First-principles data

| Compound | System | Functional | Remark | Standard deviation over sites of the vertical level above valence band (charge +2 to +1) [eV] | Standard deviation over sites of the vertical level above valence band (charge +1 to +2) [eV] | Standard deviation over sites of the vertical level above valence band (charge +1 to 0) [eV] | Standard deviation over sites of the vertical level above valence band (charge 0 to +1) [eV] | Standard deviation over sites of the vertical level above valence band (charge -1 to 0) [eV] | Standard deviation over sites of the vertical level above valence band (charge -1 to -2) [eV] |
|---|---|---|---|---|---|---|---|---|---|
| a-O66.67Zr16.67Si16.67 | point defect C_O | DFT-HSE06 | this method missed its lab check; a learned potential made the glass | 0.22 | 0.53 | 0.41 | 1.01 | 0.41 | 0.56 |